{"compound": "AgBrCl", "space_group": "Cm, #8", "method": "r2SCAN+rVV10", "average QTAIM atomic volume of Ag [Å3]": 17.7, "average QTAIM atomic volume of Br [Å3]": 31.2, "average QTAIM atomic volume of Cl [Å3]": 27.6}